Simulation summary

According to DFT (PBEsol), Zr₂Nb₂Ru in R3m has a conventional cell volume (hexagonal axes, Z = 3) of 267.7 Å³ and a volume per atom of 17.85 Å³. According to BEEF-vdW, AlPt₂In in Pmm2 has a unit cell volume of 77.12 Å³ and a number of formula units Z of 1. At the vdW-DF3-opt2 level, Ca₂Fe₂O₅ in Pnma shows a unit cell volume of 439.9 Å³ and a number of formula units Z of 4. According to DFT (r2SCAN), Cs₄BaSr₃Sb₃AsO₁₂ in R3 has a unit cell volume (hexagonal axes) of 1747 Å³ and a number of atoms in the cell of 72. At the HSE06+D3 level, Hg₂Br₃I in Cm shows a volume of the unit cell of 448.9 Å³ and a number of formula units Z of 2. At the DFT (PBE) level, Ca₂TiRuO₆ in P4/mmm shows a unit-cell volume (10 atoms) of 117.7 Å³. According to DFT (PBEsol), Rb₂CaBr₂I₂ in I4/mmm has a volume of the conventional unit cell (14 atoms) of 572.3 Å³. According to EAM (force field), AuCu₄Al₅ in Cm (remark: doubtful: it relaxed to a cell whose proportions differ from the given one's by over 8%) has a conventional cell volume (Z = 2) of 317.9 Å³. At the PET-OMat-S (machine-learned potential) level, PtPdNiGa in Pmmm shows a unit-cell volume of 55.86 Å³ and a number of formula units Z of 1. At the r²SCAN+rVV10 level, Hf₂N₂Po in P2₁/m shows a cell volume of 185.0 Å³, a number of atoms in the cell of 10 and a volume per atom of 18.50 Å³. At the PET-OMAD-S (machine-learned potential) level, PbSnSSe in R3m shows a volume of the unit cell (hexagonal axes) of 311.8 Å³ and a number of atoms in the cell of 12. According to PET-OMat-S (machine-learned potential), ordered CaCdSi₀.₅Ge₀.₅ in Imma has a unit cell volume (24 atoms) of 575.6 Å³ and a volume per atom of 23.98 Å³. At the DFT (LDA) level, PbCd₃Te₄ in Cm shows a volume of the unit cell (Z = 2) of 536.3 Å³ and a volume per atom of 33.52 Å³. At the MS0 level, IrPtAl4 in C2/m shows a unit cell volume of 170.7 Å³, a number of atoms in the cell of 12 and a volume per atom of 14.22 Å³. At the DFT (PBEsol) level, Hf₄MoTa₅Si₆ in P3 shows a unit cell volume (Z = 1) of 263.5 Å³ and a volume per atom of 16.47 Å³. At the r²SCAN+SOC level, GaRhF₆ in R3̄ shows a volume of the conventional unit cell (hexagonal axes) of 278.6 Å³ and a number of formula units Z of 3. According to DFT (r2SCAN), Hf₂Al₅Ge in P4̄m2 has a unit-cell volume (Z = 1) of 134.6 Å³. According to DFT (PBE), VMoCo2Si2 in P-4m2 has a volume of the conventional unit cell (6 atoms) of 82.42 Å³. At the DFT (PBE) level, IrCoSi4 in R-3m shows a cell volume (hexagonal axes) of 255.5 Å³ and a number of atoms in the cell of 18. According to BEEF-vdW, L12 CrPt₃ in Pm3̄m has a unit cell volume of 61.84 Å³ and a number of formula units Z of 1. According to BEEF-vdW, Sc3Zn2Ga in P-3m1 has a unit cell volume of 113.5 Å³, a number of formula units Z of 1 and a volume per atom of 18.92 Å³. At the DFT (PBEsol) level, Ga₃Pb₂S₂ in R3̄m shows a cell volume V (hexagonal axes, 21 atoms) of 458.5 Å³ and a volume per atom of 21.83 Å³. At the DFT (r2SCAN) level, CoSnGe in F4̄3m shows a cell volume V of 204.5 Å³ and a number of formula units Z of 4. At the DFT (PBEsol) level, Ca2BiBr in R-3m shows a cell volume (hexagonal axes) of 379.7 Å³ and a number of atoms in the cell of 12. At the DFT (PBE) level, Sm₂Fe₂MoGe₄ in P2₁/c shows a unit cell volume of 320.2 Å³ and a number of atoms in the cell of 18. According to PBE+U, SrMnSnO₄ in P2₁2₁2₁ has a unit cell volume of 461.7 Å³, a number of formula units Z of 4 and a volume per atom of 16.49 Å³. At the hybrid DFT (HSE06) level, Na₂HgSiS₃Se in Cm shows a unit cell volume of 379.6 Å³, a number of atoms in the cell of 16 and a volume per atom of 23.73 Å³. According to EAM (force field), CoPd in P4/mmm has a volume of the conventional unit cell of 26.35 Å³, a number of formula units Z of 1 and a volume per atom of 13.18 Å³. According to DFT (r2SCAN), BaAlSiH in P3m1 has a unit cell volume of 84.80 Å³ and a number of formula units Z of 1. According to HSEsol, RbAuSe in Cmcm has a unit cell volume (Z = 4) of 386.0 Å³. According to DFT (PBEsol), YScO3 in Imma has a cell volume V of 246.2 Å³, a number of atoms in the cell of 20 and a volume per atom of 12.31 Å³. According to MACE-MPA-0 (machine-learned potential), FeCo2Ge4 in C2/m has a cell volume V (14 atoms) of 207.3 Å³.